We ran PBEsol on the magnesium titanium gallium oxide Mg₂Ti₃GaO₈ (R3̄m) (remark: another spin order may be lower) and found that its total magnetic moment is 2.03 μB per formula unit.
When the rubidium gadolinium fluoride RbGd₂F₇ (Aem2) is calculated with PBE, the total magnetic moment is 14.0 μB per formula unit.
When the thallium silver copper telluride Tl₂AgCuTe₂ (P4̄m2) is calculated with r2SCAN, the total magnetic moment is 0.00 μB per formula unit.
When the hafnium oxide Hf₃O (R3̄c) is calculated with PBEsol, the total magnetic moment is 0.00 μB per formula unit.
We ran r2SCAN on the nickel vanadium antimonide Ni₂VSb (Cmcm) and found that its total magnetic moment is 0.00 μB per formula unit.
We ran HSE06 on the cobalt zinc oxide CoZn₃O₄ (Pm) and found that its total magnetic moment is 0.00 μB per formula unit.
We ran r2SCAN+rVV10 on the erbium aluminum carbide Er₃AlC₃ (Pmma) (remark: 4f moments left out) and found that its total magnetic moment is 0.00 μB per formula unit.
When C1 Cr1 N2 Zr2 (P3̄m1) is calculated with vdW-DF (remark: another spin order may be lower), the total magnetic moment is 2.37 μB per formula unit.
When the gadolinium nickel boride GdNi₃B (Pm3̄m) is calculated with revPBE, the total magnetic moment is 7.60 μB per formula unit.
We ran PBEsol on C1 N1 Ta1 V1 (Pmm2) and found that its total magnetic moment is 0.00 μB per formula unit.
We ran HSE06 on MnC4N6 (P42/mnm) (remark: not the ground state) and found that its total magnetic moment is 5.00 μB per formula unit.
We ran PBE on Cl1 Na4 O4 Ta1 (P1̄) and found that its total magnetic moment is 0.00 μB per formula unit.
We ran HSE06 on the iron oxide Fe₁₁O₁₂ (P1̄) and found that its total magnetic moment is 6.00 μB per formula unit.
When Ag2 Se1 Sn1 Te2 (Cmc2₁) is calculated with r2SCAN+rVV10, the total magnetic moment is 0.00 μB per formula unit.
When VRe2Al (Fm-3m) is calculated with r2SCAN, the total magnetic moment is 0.00 μB per formula unit.
When PdIn2I8 (C2/m) is calculated with optB86b-vdW, the total magnetic moment is 0.00 μB per formula unit.